compound & space group & system & functional & result \\
\hline
K4HgAs2 & R-3m & neutral As vacancy, As-rich & r2SCAN+rVV10 & energy of formation with atoms fixed at their unrelaxed positions 2.44 eV \\
Na4BiPu3S8 & R-3m & - & r2SCAN & formation energy -1.68 eV atom⁻¹ \\